Simulation summary

At the r²SCAN+rVV10 level, Rb4Na2BiSb (space group P-6m2) shows an E(VB) − E(VB−1) of 0.00 eV. According to DFT (r2SCAN), RbHg2ScF8 (space group P-1) has an E(VB) − E(VB−1) of 0.14 eV. According to r²SCAN+rVV10, ordered FrBr0.5Cl0.5 (space group R-3m) has an E(VB) − E(VB−1) of 0.00 eV. At the DFT (r2SCAN) level, Fr3Al2H9 (space group P63/mmc) shows an E(VB) − E(VB−1) of 0.00 eV. According to DFT (r2SCAN), LaMoN3 (space group C2/c) has an E(VB) − E(VB−1) of 0.00 eV. At the DFT (r2SCAN) level, KNd2CuS4 (space group Cmcm) shows an E(VB) − E(VB−1) of 0.02 eV. At the DFT (r2SCAN) level, RbK2H3 (space group P-3m1) shows an E(VB) − E(VB−1) of 0.13 eV. According to DFT (r2SCAN), RbKNa2Li12Si4O16 (space group I4/m) has an E(VB) − E(VB−1) of 0.02 eV. At the r²SCAN+rVV10 level, C12H9CdCl2N3 (space group P-1) shows an E(VB) − E(VB−1) of 0.18 eV. According to r²SCAN+rVV10, C11H11CdNO5 (space group P-1) has an E(VB) − E(VB−1) of 0.07 eV. At the r²SCAN+rVV10 level, Ga2SnBr6 (space group R3) shows an E(VB) − E(VB−1) of 1.04 eV. According to r²SCAN+rVV10, C10H10N4O4S2 (space group P21/c) has an E(VB) − E(VB−1) of 0.00 eV. At the DFT (r2SCAN) level, BaBeP2O7 (space group P-1) shows an E(VB) − E(VB−1) of 0.20 eV. At the r²SCAN+rVV10 level, PbInBrF2 (space group P21/m) shows an E(VB) − E(VB−1) of 0.22 eV. According to r²SCAN+rVV10, C8H4Cu3N7 (space group C2/c) has an E(VB) − E(VB−1) of 0.00 eV. At the r²SCAN+rVV10 level, RbLuGeSe3 (space group P21/m) shows an E(VB) − E(VB−1) of 0.41 eV.